{"compound": "Cu2HgSiO4", "space_group": "Pmn2_1", "method": "SG4", "conventional cell volume [Å³]": 189.3, "number of formula units Z": 2}